{"formula": "Y12Co6In", "sg": "Im-3, cubic", "xc": "r2SCAN", "energy above hull [meV/atom]": 15, "cohesive energy [eV/atom]": 4.37, "states at Fermi level [per eV per atom]": 0.73, "unenhanced Sommerfeld coefficient [mJ/(mol K²)]": 32.7, "density [g/cm³]": 5.51}